DFT results

DFT (r2SCAN) predicts that Hg2CdZnS4 (I-42m) has a density ρ of 6.11 g/cm^3, an E_hull (compound itself excluded from the hull) of 25 meV/atom and a cohesive energy of 2.44 eV atom⁻¹.